DFT results

TiTaC2 (R-3m) by DFT (r2SCAN) => 400–700 nm absorption cross section per volume of a sphere in water in the small-particle limit 12 μm²/μm³, 700–1350 nm absorption cross section per volume of a sphere in water in the small-particle limit 12 μm²/μm³